amorphous (SiO2)0.83(ZrO2)0.17 by r2SCAN with HSE06's shift (remark: a learned potential made the glass) → theoretical Tauc gap 5.982 eV, refractive index n at λ = 633 nm 1.564
Zr2InScC4 [Cmmm, No. 65] by LDA → density of states N(E) averaged over approximately EF ± 0.2 eV 0.545 states/eV per atom
ZrSiO4 [I4_1/amd, No. 141] by PBEsol → formation enthalpy -3.26 eV atom⁻¹ [lab value: formation enthalpy = -2033.4 kJ/mol (zircon)]
LaNi4As2 [R-3m] by r2SCAN → bare Drude plasma energy 3.92 eV, minimum Drude plasma frequency over polarization directions 2.25 eV, lowest plasmon energy 15.12 eV, solar-weighted absorptance of an optically thick sample 44 %, visible light transmittance of a 10 nm film 32 %, spectral width of the indefinite-permittivity range 0.00 eV
AgPd2Te4 [P2/m] by r2SCAN+rVV10 → reflectivity at 450 nm 57 %, reflectivity at 550 nm 61 %, reflectivity at 633 nm 65 %, reflectivity at 650 nm 65 %
BaSr2Zn2Ga2 [R-3m] by r2SCAN+rVV10 → worst-axis ρ0λ 46.4 ×10⁻¹⁶ Ω m², spin polarization of the current 7 %
Au2LaCa [Amm2, No. 38] by r2SCAN → spectral width of the indefinite-permittivity range 0.00 eV, average imaginary part of the interband relative permittivity (800–2500 nm) 39
AuCoBa2N2 [Pmmm, No. 47], lattice fixed to that of Ba2CoCuN2 by PBEsol → average distance from each atom to its closest neighbor 2.112 Å, mean Au-site bond distance (CN = 2) 1.857 Å
interface of Cd0.6875Mg0.3125Se0.8125Te0.1875 with Zn0.5Cd0.5Se0.5Te0.5 grown on GaSb(001) by HSE06 with spin–orbit coupling → Ec(Zn0.5Cd0.5Se0.5Te0.5) - Ec(Cd0.6875Mg0.3125Se0.8125Te0.1875) 0.179 eV, Ev(Cd0.6875Mg0.3125Se0.8125Te0.1875) - Ev(Zn0.5Cd0.5Se0.5Te0.5) -0.471 eV, theoretical Eg(Cd0.6875Mg0.3125Se0.8125Te0.1875) 1.755 eV, theoretical Eg(Zn0.5Cd0.5Se0.5Te0.5) 1.464 eV
HfNiGa [P-62m], (10-11) surface, no spin by r2SCAN → electron work function 3.71 eV
ScKP2Se7 [C2, No. 5] by r2SCAN+rVV10 shifted to the HSE06 gap → theoretical excess of the optical onset over the energy gap 0.03 eV, direct absorption edge (α = 10 μm⁻¹) 2.75 eV, direct optical absorption coefficient α at λ = 589 nm 0.00 per μm, ideal solar cell efficiency for a 0.5 μm thick absorber with direct absorption only 15.9 %
TiAgAl3 [P3m1] by HSE06 → theoretical bandgap 0.00 eV
GaMg6Si2 [P-3m1, No. 164], spin-orbit: if heavy by isotropic Eliashberg theory in r2SCAN → isotropic Eliashberg Tc 0.0 K
Mg3MnTe4 [Pmn21] by r2SCAN → incompressibility 38 GPa
Zr2La2O7 [Cmc2_1, No. 36] by r2SCAN → Froehlich coupling parameter of the electron polaron 4.26, electron polaron binding energy 271 meV, mean energy of the longitudinal polar phonons 61 meV
AlCr2B [P6_3/mmc, No. 194] by RPA@r2SCAN → formation enthalpy -0.12 eV atom⁻¹